First-principles data

1. K2Pb2TeSe2 (space group I212121): DFT-HSE06 calculated bandgap energy 1.3 eV